Computed values

[DFT (r2SCAN)] LuCuS2 (Pnma) (remark: without LO-TO splitting): maximum zone-center phonon frequency (no LO-TO splitting) = 370 cm⁻¹
[DFT (r2SCAN)] Pd₇Ge₂Te (No. 139): bulk resistivity times mean free path along the axis where the product is largest = 22.0 ×10⁻¹⁶ Ω m²